Compound & Symmetry & Functional & Direct optical absorption onset E$_{onset}$ at 1 μm⁻¹ [eV] & Calculated absorption onset relative to the band gap [eV] & Direct optical absorption onset E$_{onset}$ at 10 μm⁻¹ [eV] & α$_{dir}$(589 nm) [per μm] & Limiting efficiency of a 0.5-micrometre-thick solar cell based on the direct absorption spectrum [%] \\
\hline
CaMnOSe & Pca2$_{1}$, no. 29 & r2SCAN shifted to the HSE06 gap & 3.37 & 0.15 & 4.04 & 0.00 & 1.8 \\
C$_{30}$H$_{22}$Co$_{2}$N$_{4}$O$_{10}$ & P$\bar{1}$, no. 2 & r2SCAN+rVV10 shifted to the HSE06 gap & 3.35 & 0.12 & 3.42 & 0.00 & 1.9 \\
C16H20FNO2 & P1 & r2SCAN+rVV10 shifted to the HSE06 gap & 5.41 & 0.05 & 5.95 & 0.00 & 0.0 \\
Na$_{5}$TlF$_{8}$ & I$\bar{4}$, no. 82 & r2SCAN shifted to the HSE06 gap & 5.36 & 0.07 & 5.89 & 0.00 & 0.0 \\
C$_{20}$H$_{24}$Cl$_{4}$N$_{6}$Zn$_{2}$ & P$\bar{1}$, no. 2 & r2SCAN+rVV10 shifted to the HSE06 gap & 3.80 & 0.03 & 3.87 & 0.00 & 0.3 \\
C22H14Br2F4N6O2Zn & C2 & r2SCAN+rVV10 shifted to the HSE06 gap & 3.35 & 0.03 & 3.51 & 0.00 & 1.9 \\
Sr2Ge3O8 & P21/c & r2SCAN shifted to the HSE06 gap & 5.18 & 0.32 & 6.34 & 0.00 & 0.0 \\
Li$_{5}$PuO$_{6}$ & C2/m, no. 12 & r2SCAN shifted to the HSE06 gap & 3.33 & 0.28 & 3.50 & 0.00 & 2.0 \\
RbScSn2F8 & P-1 & r2SCAN shifted to the HSE06 gap & 4.43 & 0.35 & 4.46 & 0.00 & 0.0 \\
ZnMnTeO$_{6}$ & P$\bar{3}$1c, no. 163 & r2SCAN+U shifted to the HSE06 gap & 4.02 & 0.21 & 4.21 & 0.00 & 0.0 \\
LaAg(SO$_{4}$)$_{2}$ & P$\bar{3}$m1, no. 164 & r2SCAN shifted to the HSE06 gap & 5.77 & 0.15 & 7.19 & 0.00 & 0.0 \\
NiFeGaO4 & P4122 & r2SCAN+U shifted to the HSE06 gap & 3.34 & 0.20 & 4.40 & 0.00 & 1.9 \\